Simulation summary

DFT-r2SCAN gives Hf3ZrFe4 (space group P4/mmm) a conventional cell volume (8 atoms) of 122.2 Å³.
DFT-r2SCAN predicts that triclinic V8Y7O24 (space group P1, #1) has a volume of the unit cell (39 atoms) of 436.8 Å³.
DFT-PBEsol predicts that Mg3ZnO4 (space group Pm-3m) has a unit-cell volume of 75.62 Å³ and a number of formula units Z of 1.
AM05 predicts that cubic Zn6Ir (space group Fm-3m, #225) has a cell volume V (Z = 4) of 414.1 Å³ and a volume per atom of 14.79 Å³.
DFT-r2SCAN gives tetragonal Be2Ni3Si4 (space group I4/mmm, #139) a cell volume V (Z = 2) of 219.2 Å³ and a volume per atom of 12.18 Å³.
DFT-r2SCAN gives trigonal Ta2BaO6 (space group P-31m, #162) a volume of the conventional unit cell of 141.0 Å³ and a number of atoms in the cell of 9.
DFT-PBEsol gives rhombohedral Ta2Ca2BaO8 (space group R3m, #160) a unit cell volume (hexagonal axes, Z = 3) of 601.7 Å³.
MACE-MPA-0 (machine-learned potential) predicts that tetragonal InMn2AgTe4 (space group I-42m, #121) has a unit cell volume of 539.7 Å³ and a number of atoms in the cell of 16.
DFT-r2SCAN gives tetragonal InNb3 (space group P4/mmm, #123) a volume of the unit cell of 75.40 Å³, a number of atoms in the cell of 4 and a volume per atom of 18.85 Å³.
DFT-r2SCAN gives monoclinic BiCaSe2Br (space group C2/m, #12) a conventional cell volume (20 atoms) of 614.5 Å³ and a volume per atom of 30.72 Å³.
DFT-HSE06 predicts that ZnBe3Te4 (space group I-42m) has a conventional cell volume (Z = 2) of 382.2 Å³.
SCAN gives cubic RuSi2 (space group Fm-3m, #225) a cell volume (12 atoms) of 178.0 Å³.
revTPSS predicts that rock-salt RbH (space group Fm-3m) has a cell volume of 217.5 Å³ and a number of formula units Z of 4.
DFT-r2SCAN gives CaZrIr4Si4 (space group P4/mmm) a unit cell volume of 160.2 Å³ and a number of atoms in the cell of 10.
DFT-PBEsol gives orthorhombic ZrHf3CN3 (space group Pmmm, #47) a unit-cell volume of 93.35 Å³ and a number of atoms in the cell of 8.
DFT-PBEsol predicts that orthorhombic SnCdZn5O8 (space group Immm, #71) has a unit-cell volume (30 atoms) of 336.4 Å³.
DFT-r2SCAN predicts that trigonal Zr3Li2N4 (space group P3m1, #156) has a volume of the unit cell (9 atoms) of 100.4 Å³ and a volume per atom of 11.15 Å³.
r²SCAN+rVV10 predicts that TiTeF8 (space group P21/m) has a unit cell volume (20 atoms) of 313.4 Å³.
DFT-PBEsol gives La4CuAg2In (space group R-3m) a cell volume V (hexagonal axes) of 629.4 Å³ and a number of atoms in the cell of 24.
DFT-r2SCAN gives tetragonal In2Co5FeN2 (space group I4/mmm, #139) a volume of the conventional unit cell of 226.6 Å³ and a number of atoms in the cell of 20.
DFT-PBEsol gives tetragonal Al2Ag2La (space group I4/mmm, #139) a unit cell volume of 209.0 Å³, a number of formula units Z of 2 and a volume per atom of 20.90 Å³.
r²SCAN+rVV10 predicts that trigonal TiZrSe2Te2 (space group P-3m1, #164) has a volume of the conventional unit cell of 156.8 Å³ and a number of atoms in the cell of 6.
DFT-PBEsol gives orthorhombic Zr2PbBaO6 (space group Pmm2, #25) a cell volume V (10 atoms) of 145.4 Å³.
DFT-PBE gives CaSrZr2O6 (space group Pmm2) a unit cell volume of 145.9 Å³ and a number of atoms in the cell of 10.
DFT-r2SCAN predicts that tetragonal Bi2Ni2SrBa3O12 (space group P-4m2, #115) has a unit cell volume of 268.9 Å³ and a number of formula units Z of 1.
SevenNet-l3i5 (machine-learned potential) predicts that hcp Ru (space group P63/mmc, #194) has a cell volume (2 atoms) of 27.89 Å³.
DFT-r2SCAN gives trigonal Zn4Ba3Li5 (space group P3m1, #156) a volume of the unit cell (12 atoms) of 333.1 Å³.
DFT-r2SCAN predicts that InAg6Ga (space group P4/mmm) has a conventional cell volume of 141.5 Å³ and a number of atoms in the cell of 8.
DFT-r2SCAN gives rhombohedral Mn6Li5O16 (space group R32, #155) a volume of the conventional unit cell (hexagonal axes, Z = 6) of 1588 Å³.
DFT-r2SCAN predicts that rhombohedral MgLi3Na3Cl8 (space group R-3m, #166) has a unit cell volume (hexagonal axes) of 921.1 Å³ and a number of atoms in the cell of 45.
DFT-r2SCAN predicts that WGaSi (space group Pbcm) has a unit cell volume (72 atoms) of 1135 Å³ and a volume per atom of 15.77 Å³.
DFT-r2SCAN predicts that hexagonal NaBC (space group P63/mmc, #194) has a volume of the conventional unit cell of 56.58 Å³ and a number of formula units Z of 2.